Crystal & Symmetry & Functional & Unit cell volume [Å³] & Number of formula units Z \\
\hline
Ti3C2F & P-4m2 & r²SCAN & 69.28 & 1 \\
ZrTa3Nb4 & P4/mmm & r²SCAN & 148.4 & 1 \\